DFT results

- monoclinic La2NiGe2 in C2/m: DFT (r2SCAN) field gradient Vzz (Ni) 1.68 ×10²¹ V/m², field gradient's asymmetry (Ni) 0.15, quadrupole coupling size (Ni) 6.59 MHz, highest NQR line (Ni) 3.31 MHz